Simulation summary

Crystal & Space group & Theory & Average interband contribution to Im(ε) in the 800–2500 nm range \\
\hline
GdTc2P2 & I4/mmm & DFT-r2SCAN & 23 \\
V3WMn2 & P4/mmm & DFT-r2SCAN & 42 \\